First-principles data

SevenNet-0+D3(BJ) (machine-learned potential) run on In6Te2Se3S (P3m1) finished: volume of the unit cell = 365.0 Å³, number of formula units Z = 1